At the DFT-r2SCAN level, La₁₀Sn₄O₃ [I4/mmm] shows a unit cell volume of 934.3 Å³, a number of atoms in the cell of 34 and a volume per atom of 27.48 Å³.

At the DFT-r2SCAN level, HfCuSi [Pnma] shows a unit cell volume of 179.8 Å³ and a number of formula units Z of 4.

According to DFT-PBEsol, Zr₂PdGa [P4/mmm] has a unit cell volume (Z = 1) of 71.35 Å³.

At the rev-vdW-DF2 level, SnCdSe₂ [R3m] (remark: doubtful: two programs disagree under rev-vdW-DF2) shows a unit cell volume (hexagonal axes) of 366.3 Å³ and a number of formula units Z of 3.